DFT results

When GeIn₃O₆ in Cmc2₁ is calculated with r2SCAN, the single-axis rms displacement u_rms (In, 298 K) is 0.077 angstrom, the single-axis rms displacement u_rms (Ge, 298 K) is 0.073 angstrom and the single-axis rms displacement u_rms (O, 298 K) is 0.096 angstrom.